[DFT-PBEsol] CoNi2Si6 in Immm: volume of the conventional unit cell = 229.0 Å³, number of atoms in the cell = 18
[DFT-r2SCAN] Be2(SO4)F2 in I-42d: volume of the conventional unit cell = 426.2 Å³, number of atoms in the cell = 36
[DFT-r2SCAN] Ti4RhAg in P4/mmm: volume of the conventional unit cell (Z = 1) = 97.44 Å³
[DFT-r2SCAN] thorium monoselenide in P63/mmc: volume of the conventional unit cell = 106.7 Å³, number of atoms in the cell = 4